With DFT-HSE06, we obtain for a vacancy of O next to interstitial H in wurtzite BeO [P63mc] (remark: some electrons of v_O(-4) may be the host's own; v_O(-4) has rearranged away from the named sites; v_O(-4) may not be converged; the host may rearrange around v_O(-4)) a pair binding energy for n-type limit, EF = Ec (> 0 is attractive) of -0.73 eV.

Calculations on Be₁₅AuGe₁₆P₃₂ [P4̄, tetragonal] with DFT-r2SCAN yield a magnetic moment of 0.00 μB per atom.

With r2SCAN with HSE06 band edges, we obtain for V(Ca) in chromatite (CrCaO₄) (defect formation energy minimized over growth conditions) a defect formation energy ΔHD,q (q = -1, EF = EV) of 6.30 eV and a defect formation energy ΔHD,q (q = -2, EF = EV) of 8.26 eV.

With DFT-r2SCAN, we obtain for Pt₂Pd₃Mn₃ [Cmmm, orthorhombic] a Mn 3d electron count per atom (filled states) of 5.4, a DOS-weighted average of E − EF over occupied Mn 3d states of -3.06 eV, a Pd 4d electron count per atom (filled states) of 9.4, a DOS-weighted average of E − EF over occupied Pd 4d states of -2.88 eV, a Pt 5d electron count per atom (filled states) of 9.1 and a DOS-weighted average of E − EF over occupied Pt 5d states of -3.11 eV.

Calculations on RhMg₁₃ [C2/m, monoclinic] with DFT-r2SCAN yield an EFG Vzz (Rh) of 1.22 ×10²¹ V/m² and a (Vxx − Vyy)/Vzz at the Rh site of 0.58.

Calculations on ZnCu₂Pd [I4̄m2, tetragonal] with DFT-r2SCAN yield a reflectivity (450 nm) of 57 %, a reflectivity (550 nm) of 63 %, a reflectivity (633 nm) of 70 % and a reflectivity (650 nm) of 70 %.

With r2SCAN+rVV10, we obtain for V₃Ge(100) (Pm3̄n)/GeO₂(101̄1) (P3₁21) a shortest interatomic distance across the interface of 1.93 Å.

Calculations on Bi₂Ni₂Ba [I4/mmm, tetragonal] with DFT-r2SCAN yield a Bi 6p electron count per atom (filled states) of 3.9 and a DOS-weighted average of E − EF over occupied Bi 6p states of -3.17 eV.

Calculations on GaCaGe [P6₃/mmc, hexagonal] with r2SCAN with spin–orbit coupling (remark: The undoped crystal's own electrons and holes change the coefficient by 10 μV/K or more up to 10²¹ per cm³ at 300 K, up to 10²¹ at 600 K and up to 10²¹ at 900 K, and the second set's often at heavier doping and lower temperature too. Those values, of which some even have their sign reversed, hang on the overlap, and on giving electrons and holes the same relaxation time. r2SCAN can close a real gap. HSE06 gives these bands no gap) yield an intrinsic Seebeck coefficient at 600 K with DOS scattering of 6 uV/K and an intrinsic Seebeck coefficient at 900 K with DOS scattering of 6 uV/K.

With DFT-r2SCAN, we obtain for Nd2Fe15Al2 [R-3m] a Drude plasma energy ħΩ_p of 2.96 eV, a root-mean-square Fermi velocity of 2.42 ×10⁵ m/s, an interconnect figure of merit ρλ of 18.6 ×10⁻¹⁶ Ω m², a ħω_p,min of 2.77 eV, a largest principal plasma frequency of 3.31 eV and a ρ × λ (best axis) of 17.9 ×10⁻¹⁶ Ω m².

With DFT-HSE06, we obtain for BiGa₂Co₄Nb₄Sb [I4̄, tetragonal] a cell volume per atom of 16.4 Å3/atom.

Calculations on ZnCd₂PbSe₄ [Cm, monoclinic] ((010) in-plane biaxial strain of +1.6%, no out-of-plane cell relaxation) with DFT-PBEsol yield a computed band gap of 0.15 eV.